Computed values

- CoBe$_{4}$Ga (F$\bar{4}$3m): r2SCAN + spin-orbit coupling VB spin splitting 11 meV, conduction band spin-splitting energy 0.00 meV